BaMg2P2 (P-3m1), temperature: 300 | Boltzmann equation in PBEsol | average lattice thermal conductivity at 300 K from the Boltzmann transport equation (PBEsol): 5.77 W/(m K) | lattice thermal conductivity along the least conductive direction at 300 K (BTE, PBEsol): 4.87 W/(m K) | lattice thermal conductivity anisotropy κ_max/κ_min at 300 K (PBEsol, BTE): 1.28 | mean frequency-normalised phonon broadening at 300 K from Boltzmann transport with the PBEsol functional: 1.30 % | ratio of off-diagonal to total phonon thermal conductivity at 300 K in a PBEsol BTE calculation: 1.00 %